First-principles data

B2 RuAl [Pm-3m] (-0.5% biaxial strain in the (110) plane) was studied in HSE06, where its N(E) within ~0.2 eV of EF equals 0.626 states/eV per atom and its average electron speed at the Fermi level equals 6.751 10⁵ m/s.

Within r²SCAN, InScLu2N [P4/mmm] (on the lattice of Y2ScInN) is found to have a N(E) within ~0.2 eV of EF of 0.480 states/eV per atom, a Voigt–Reuss–Hill shear modulus of 67.35 GPa, a polycrystalline Young's modulus (Hill) of 158.1 GPa, a second-order elastic constant C11 of 160.9 GPa, a second-order elastic constant C12 of 27.86 GPa and a second-order elastic constant C13 of 45.22 GPa.